Computed values

Formula; Space group; System; expt.; Functional; Remark; Result
La2Ir2Al; Immm; -; -; r2SCAN; -; "stiffness matrix element C44 13.0 GPa; stiffness matrix element C55 19.6 GPa; stiffness matrix element C66 30.8 GPa"
Zn3P2S8; P-4n2, No. 118; F-on-S substitution, site 8i at 0.03 0.24 0.37; -; DD-RSH-CAM; -; "transition level (+1/−1) above E_v 2.44 eV; transition level (+1/−1) below E_c 1.62 eV"
MnNi; P4/mmm, No. 123; -; MnNi (ordered, alternate (001) Ni and Mn layers): ordered moment = 4 μB (for Mn, neutron diffraction); B3LYP; -; "spin moment at the Mn site 3.99 Bohr magnetons; spin moment at the Ni site 1.06 Bohr magnetons"
a-Si25Se60Te15; -; -; -; r2SCAN+rVV10; a learned potential made the glass; "harmonic specific heat at 100 K 0.209 J/(g K); harmonic specific heat at 150 K 0.253 J/(g K); harmonic specific heat at 200 K 0.280 J/(g K); harmonic specific heat at 250 K 0.297 J/(g K); harmonic specific heat at room temperature 0.308 J/(g K); harmonic specific heat at 400 K 0.320 J/(g K)"
NbSb deposited on SiO2; -; -; -; r2SCAN with HSE06 band edges; "a learned potential made the glass; doubtful"; hole barrier height 4.80 eV
CrTa2O6; C2/m, No. 12; -; -; r2SCAN+U; -; "electron effective mass along the a axis 2.6 m₀; electron effective mass along [010] 4.1 m₀; effective mass of electrons along the ab-plane normal 12 m₀"
RbKNaCl3; P21/m, No. 11; -; -; r2SCAN+rVV10 shifted to the HSE06 gap; -; "refractive index extrapolated to infinite wavelength 1.55; electronic part of the relative permittivity (ε_el) 2.41; optical constant n at 589 nm 1.57; birefringence in the long-wavelength limit 0.004; optical birefringence at 589 nm 0.005; Abbe no. 50"
Zr2Si2TeS; P4mm, No. 99; -; -; r2SCAN; -; "orbital-resolved DOS at E_F for Zr 4d (eV⁻¹ per Zr atom) 0.20; orbital-resolved DOS at E_F for Si 3p (eV⁻¹ per Si atom) 0.084; orbital-resolved DOS at E_F for Te 5s (eV⁻¹ per Te atom) 0.002; orbital-resolved DOS at E_F for Te 5p (eV⁻¹ per Te atom) 0.041; orbital-resolved DOS at E_F for S 3p (eV⁻¹ per S atom) 0.042"